DFT results

Formula, Symmetry, Theory, Result
rhombohedral Y8PtAs3Te4, R-3m, r²SCAN+rVV10, resistivity times mean free path along worst axis 44.2 ×10⁻¹⁶ Ω m²; spin polarisation of current -14 %
tetragonal intermetallic AgAu3, I4/mmm, r²SCAN, resistivity times mean free path along worst axis 9.92 ×10⁻¹⁶ Ω m²
monoclinic intermetallic Ca3Cu3Ag, C2/m, r²SCAN, resistivity times mean free path along worst axis 23.1 ×10⁻¹⁶ Ω m²
rhombohedral aluminum carbide Al3C, R-3m, r²SCAN, resistivity times mean free path along worst axis 14.5 ×10⁻¹⁶ Ω m²
Hf2MnCo5B2, P4/mbm, r²SCAN, resistivity times mean free path along worst axis 40.2 ×10⁻¹⁶ Ω m²; spin polarisation of current 46 %
orthorhombic intermetallic TaIr2Zn, Pmmm, r²SCAN, resistivity times mean free path along worst axis 38.9 ×10⁻¹⁶ Ω m²
monoclinic ditechnetium pentoxide, C2/c, r²SCAN, resistivity times mean free path along worst axis 51.2 ×10⁻¹⁶ Ω m²
monoclinic intermetallic Ti8NbMo2, C2/m, r²SCAN, resistivity times mean free path along worst axis 18.2 ×10⁻¹⁶ Ω m²
orthorhombic intermetallic Sc6Ag5, Immm, r²SCAN, resistivity times mean free path along worst axis 35.6 ×10⁻¹⁶ Ω m²
LaMgPd, Pmma, r²SCAN, resistivity times mean free path along worst axis 28.8 ×10⁻¹⁶ Ω m²
monoclinic Y2IrGeSi, C2/m, r²SCAN, resistivity times mean free path along worst axis 39.3 ×10⁻¹⁶ Ω m²; spin polarisation of current 24 %
trigonal calcium lanthanum platinum silicide CaLaPt2Si2, P-3m1, r²SCAN, resistivity times mean free path along worst axis 37.3 ×10⁻¹⁶ Ω m²
YPt2Ge2, C2/m, r²SCAN, resistivity times mean free path along worst axis 19.9 ×10⁻¹⁶ Ω m²
monoclinic intermetallic Sc2Pd5Au5, C2/m, r²SCAN, resistivity times mean free path along worst axis 25.9 ×10⁻¹⁶ Ω m²
orthorhombic intermetallic Ba2IrPdAl4, Amm2, r²SCAN, resistivity times mean free path along worst axis 30.1 ×10⁻¹⁶ Ω m²
Hf4CuGaC2, P-6m2, r²SCAN, resistivity times mean free path along worst axis 38.2 ×10⁻¹⁶ Ω m²
monoclinic intermetallic Ca8RhSn2, C2/m, r²SCAN, resistivity times mean free path along worst axis 86.9 ×10⁻¹⁶ Ω m²
tetragonal scandium silver germanide Sc2AgGe2, P4/mbm, r²SCAN, resistivity times mean free path along worst axis 17.8 ×10⁻¹⁶ Ω m²
monoclinic intermetallic AgZn2In, Cm, r²SCAN, resistivity times mean free path along worst axis 14.4 ×10⁻¹⁶ Ω m²
tetragonal intermetallic LaY4Al5, P4/mmm, r²SCAN, resistivity times mean free path along worst axis 47.1 ×10⁻¹⁶ Ω m²
orthorhombic intermetallic CaPd2Au5, Pbam, r²SCAN, resistivity times mean free path along worst axis 22.9 ×10⁻¹⁶ Ω m²
hexagonal scandium magnesium copper germanide Sc3Mg3CuGe2, P-62m, r²SCAN, resistivity times mean free path along worst axis 73.6 ×10⁻¹⁶ Ω m²
tetragonal barium scandium germanide BaScGe, P4/nmm, r²SCAN, resistivity times mean free path along worst axis 47.5 ×10⁻¹⁶ Ω m²; spin polarisation of current 29 %
hexagonal intermetallic Ce5AgSn3, P6_3/mcm, r²SCAN, resistivity times mean free path along worst axis 107 ×10⁻¹⁶ Ω m²; spin polarisation of current 67 %